Simulation summary

Task: estimate the RPA, on RPBE's structures result for the (100) surface of Zr4CN3 in Pm-3m (sites: 1).
Answer: adsorption energy ΔE_ads of H at the random-phase approximation (RPA) level -0.11 eV